Computed values

## monoclinic Ca₂Ag₃Ga intermetallic (Cm)
r2SCAN results
Ag-site bond distance averaged over the first neighbor shell: 3.061 Å